Formula  Functional  Lowest G₀W₀-BSE excitation energy at Q = 0 [eV]  Calculated exciton binding energy Eb accounted for in the optical band gap [eV]
ilmenite magnesium metastannate  G0W0 with the Bethe-Salpeter equation (from r2SCAN)  5.30  0.35